Calculated properties

When YTaO4 (yttrium orthotantalate) in Cmmm is calculated with GGA-PBE, the conventional cell volume is 161.9 Å³ and the number of atoms in the cell is 12.
We ran PBE+D3(BJ) on SbNbF8 in Cmmm and found that its conventional cell volume is 290.8 Å³ and its number of atoms in the cell is 20.
We ran MS2 on Ga2Au3Sr in P6/mmm and found that its unit cell volume (6 atoms) is 120.4 Å³.
We ran r²SCAN on Pt9Fe2V in P4/mmm and found that its unit cell volume (Z = 1) is 176.4 Å³.